Compound	Symmetry	Case	Method	Remark	Formation enthalpy [eV/atom]
Ga2InP2As	Pmm2	-	PBEsol	-	-0.3
tetragonal PtPd	I4₁/amd, #141	-	SOGGA	-	0.0
tetragonal AgZn₂AlO₄	I4̄2m, #121	-	r2SCAN	-	-1.8
monoclinic ScCu₅Au₄	C2/m, #12	-	AM05	doubtful: it includes the strain energy of another functional's geometry	-0.2
tetragonal LaCdZnAl₂	I4̄m2, #119	-	r2SCAN	-	-0.4
monoclinic TlCoVCl₆	C2, #5	-	r²SCAN+U+rVV10	-	-1.3
monoclinic Ni₄O₂(OH)₃F	P2/m, #10	-	r²SCAN+U	-	-1.3
orthorhombic Ti₂TaWMo₂Co₂	Pmm2, #25	2/2 superlattice	PBEsol	-	0.0
monoclinic HfTi₂NiPd₃As₄	Pm, #6	-	r2SCAN	-	-0.8
orthorhombic SnGe₃Si₆	Imm2, #44	-	r2SCAN	-	0.1
orthorhombic ZnCd₇SeTe₇	Pmm2, #25	-	LDA	doubtful: it includes the strain energy of another functional's geometry	-0.3
triclinic BaSc₂S₄O₁₂	P1̄, #2	-	mBEEF	doubtful: it includes the strain energy of another functional's geometry	-2.4
Ga3Al2As2Sb3	R3m	-	r2SCAN	-	-0.3
Rb2LiHgF6	Fm-3m	-	r2SCAN	-	-2.4
monoclinic Ni₂CuB	C2/m, #12	-	r2SCAN	-	-0.2
monoclinic Y₆SnP₂Te₃	C2/m, #12	-	r²SCAN+rVV10	-	-1.6